DFT results

crystal	symmetry	case	method	remark	result
chalcopyrite ZnSiSb2	-	interstitial Sb, optimal growth conditions for forming the defect	r2SCAN+rVV10 with HSE06 band edges	-	formation energy with Fermi level at valence band top (charge +1) 2.90 eV; formation energy with Fermi level at valence band top (charge 0) 3.18 eV; formation energy with Fermi level at valence band top (charge -1) 3.72 eV; formation energy with Fermi level at valence band top (charge -2) 5.21 eV
GeSeS	P2_1/c, monoclinic	F at the Se position, optimal growth conditions for forming the defect	r2SCAN+rVV10 with HSE06 band edges	-	formation energy with Fermi level at valence band top (charge +1) 0.08 eV; formation energy with Fermi level at valence band top (charge 0) 1.23 eV; formation energy with Fermi level at valence band top (charge -1) 2.58 eV
lithium metaborate	I-42d, tetragonal	Mn at the Li position, optimal growth conditions for forming the defect	r2SCAN with HSE06 band edges	further charges may be stable	formation energy with Fermi level at valence band top (charge +3) -5.32 eV; formation energy with Fermi level at valence band top (charge +2) -5.04 eV; formation energy with Fermi level at valence band top (charge +1) -3.15 eV; formation energy with Fermi level at valence band top (charge 0) 3.65 eV; formation energy with Fermi level at valence band top (charge -1) 11.46 eV; formation energy with Fermi level at valence band top (charge -2) 18.66 eV
TiSr6O8	Fm-3m, cubic	Al at the Ti position, optimal growth conditions for forming the defect	r2SCAN with HSE06 band edges	further charges may be stable	formation energy with Fermi level at valence band top (charge 0) 1.65 eV; formation energy with Fermi level at valence band top (charge -1) 2.98 eV